At the r2SCAN and r2SCAN+rVV10 level, Sr₃InP₃ in Pnma, orthorhombic shows a high-frequency dielectric constant ε_∞ of 7.86, a lattice contribution to the permittivity ε_latt of 8.07, an optical refractive index of 2.80, an optical birefringence of 0.138, a sub-gap reflectivity R of 0.225 and an electronic polarizability volume of 31.8 Å³ per formula unit.
At the HSE06 level, Pb₃ZrTi₂O₉ in Pmm2, orthorhombic shows a high-frequency dielectric constant ε_∞ of 5.44, an optical refractive index of 2.33, an optical birefringence of 0.047, a sub-gap reflectivity R of 0.160 and an electronic polarizability volume of 29.1 Å³ per formula unit.
According to HSE06, Ga₅As₃S₃ in Pmm2, orthorhombic has a high-frequency dielectric constant ε_∞ of 7.48, an optical refractive index of 2.74, an optical birefringence of 0.111, a sub-gap reflectivity R of 0.216 and an electronic polarizability volume of 41.0 Å³ per formula unit.
At the r2SCAN+U and HSE06 level, CuNi₃O₄ in Cmmm, orthorhombic shows a high-frequency dielectric constant ε_∞ of 5.39, a lattice contribution to the permittivity ε_latt of 7.79, an optical refractive index of 2.32, an optical birefringence of 0.186, a sub-gap reflectivity R of 0.158 and an electronic polarizability volume of 10.5 Å³ per formula unit.
At the HSE06 level, CaLa₂B₁₀O₁₉ in C2, monoclinic shows a high-frequency dielectric constant ε_∞ of 2.85, an optical refractive index of 1.69, an optical birefringence of 0.056, a sub-gap reflectivity R of 0.066 and an electronic polarizability volume of 30.2 Å³ per formula unit.
According to HSE06, YHfF₇ in P2₁, monoclinic has a high-frequency dielectric constant ε_∞ of 2.12, an optical refractive index of 1.46, an optical birefringence of 0.010, a sub-gap reflectivity R of 0.034 and an electronic polarizability volume of 8.95 Å³ per formula unit.
At the r2SCAN and r2SCAN+rVV10 level, Ba₃Sn₂P₄ in P2₁/c, monoclinic shows a high-frequency dielectric constant ε_∞ of 8.93, a lattice contribution to the permittivity ε_latt of 8.50, an optical refractive index of 2.99, an optical birefringence of 0.170, a sub-gap reflectivity R of 0.249 and an electronic polarizability volume of 48.1 Å³ per formula unit.
At the r2SCAN+U and HSE06 level, Al₂VF₉ in P3̄m1, trigonal shows a high-frequency dielectric constant ε_∞ of 1.97, a lattice contribution to the permittivity ε_latt of 3.02, an optical refractive index of 1.40, an optical birefringence of 0.001, a sub-gap reflectivity R of 0.028 and an electronic polarizability volume of 8.77 Å³ per formula unit.
According to HSE06, Li₂MnSnS₄ in Pc, monoclinic has a high-frequency dielectric constant ε_∞ of 4.41, an optical refractive index of 2.10, an optical birefringence of 0.051, a sub-gap reflectivity R of 0.126 and an electronic polarizability volume of 22.5 Å³ per formula unit.
According to r2SCAN and r2SCAN+rVV10, Sr₂SiTe₂S₂ in P2₁/m, monoclinic has a high-frequency dielectric constant ε_∞ of 5.81, a lattice contribution to the permittivity ε_latt of 6.63, an optical refractive index of 2.41, an optical birefringence of 0.154, a sub-gap reflectivity R of 0.171 and an electronic polarizability volume of 29.1 Å³ per formula unit.
Measurements on KN3 (I4/mcm) find an electronic permittivity of 2.3. At the HSE06 level, tetragonal KN₃ in I4/mcm, tetragonal (geometry: r2SCAN) (remark: on the structure from r²SCAN) shows a high-frequency dielectric constant ε_∞ of 2.47.
As measured, ZnS (phase not stated) has an electronic permittivity of 5.1 (square of refractive index). As measured, ZnS (wurtzite, P63mc) has a size of the birefringence of 0.02. As measured, ZnS (β, F-43m) has a refractive index of 2.3 (300 K). According to HSE06, ZnS in P3m1, trigonal has a high-frequency dielectric constant ε_∞ of 5.12, an optical refractive index of 2.26, an optical birefringence of 0.012, a sub-gap reflectivity R of 0.150 and an electronic polarizability volume of 5.41 Å³ per formula unit.
At the HSE06 level, LuCuO2 in P63/mmc shows a high-frequency dielectric constant ε_∞ of 4.19, an optical refractive index of 2.05, an optical birefringence of 0.150, a sub-gap reflectivity R of 0.118 and an electronic polarizability volume of 7.12 Å³ per formula unit.
At the HSE06 level, CuPS3 in C2/m shows a high-frequency dielectric constant ε_∞ of 5.43, an optical refractive index of 2.33, an optical birefringence of 0.278, a sub-gap reflectivity R of 0.160 and an electronic polarizability volume of 15.3 Å³ per formula unit.
According to r2SCAN and HSE06, KRhF₆ in R3̄, rhombohedral has a high-frequency dielectric constant ε_∞ of 2.55, a lattice contribution to the permittivity ε_latt of 3.18, an optical refractive index of 1.60, an optical birefringence of 0.022, a sub-gap reflectivity R of 0.053 and an electronic polarizability volume of 9.33 Å³ per formula unit.
At the r2SCAN and r2SCAN+rVV10 level, SbSBr in Pnma shows a high-frequency dielectric constant ε_∞ of 7.51, a lattice contribution to the permittivity ε_latt of 91.4, an optical refractive index of 2.74, an optical birefringence of 0.707, a sub-gap reflectivity R of 0.217 and an electronic polarizability volume of 13.1 Å³ per formula unit.
At the r2SCAN and HSE06 level, YRuO4 in P21/c shows a high-frequency dielectric constant ε_∞ of 7.10, a lattice contribution to the permittivity ε_latt of 24.0, an optical refractive index of 2.66, an optical birefringence of 0.291, a sub-gap reflectivity R of 0.206 and an electronic polarizability volume of 11.5 Å³ per formula unit.
According to HSE06, Sm₃MnAlS₇ in P6₃, hexagonal has a high-frequency dielectric constant ε_∞ of 6.32, an optical refractive index of 2.51, an optical birefringence of 0.023, a sub-gap reflectivity R of 0.185 and an electronic polarizability volume of 39.5 Å³ per formula unit.
At the r2SCAN level, MgHfN₂ in R3̄m, rhombohedral shows a high-frequency dielectric constant ε_∞ of 7.18, a lattice contribution to the permittivity ε_latt of 36.1, an optical refractive index of 2.68, an optical birefringence of 0.383, a sub-gap reflectivity R of 0.208 and an electronic polarizability volume of 7.21 Å³ per formula unit.
At the r2SCAN level, Ba₃SrBiO₆ in R3̄, rhombohedral shows a high-frequency dielectric constant ε_∞ of 4.37, a lattice contribution to the permittivity ε_latt of 21.1, an optical refractive index of 2.09, an optical birefringence of 0.028, a sub-gap reflectivity R of 0.125 and an electronic polarizability volume of 25.7 Å³ per formula unit.
According to HSE06, Zn₂NF in I4̄2d, tetragonal has a high-frequency dielectric constant ε_∞ of 3.97, an optical refractive index of 1.99, an optical birefringence of 0.000, a sub-gap reflectivity R of 0.110 and an electronic polarizability volume of 6.25 Å³ per formula unit.
According to r2SCAN and r2SCAN+rVV10, ZnIn₂Te₄ in P4̄2m, tetragonal has a high-frequency dielectric constant ε_∞ of 8.79, a lattice contribution to the permittivity ε_latt of 3.12, an optical refractive index of 2.96, an optical birefringence of 0.022, a sub-gap reflectivity R of 0.246 and an electronic polarizability volume of 40.4 Å³ per formula unit.
According to HSE06, KNdW₂O₈ in C2/m, monoclinic has a high-frequency dielectric constant ε_∞ of 3.64, a frequency of the lowest-lying optic mode at the zone centre of 61 cm⁻¹ and a highest Γ-point phonon frequency including LO–TO splitting of 976 cm⁻¹.
According to HSE06, Li2Sn(OH)6 in P21/c has a high-frequency dielectric constant ε_∞ of 2.55, an optical refractive index of 1.60, an optical birefringence of 0.022, a sub-gap reflectivity R of 0.053 and an electronic polarizability volume of 10.3 Å³ per formula unit.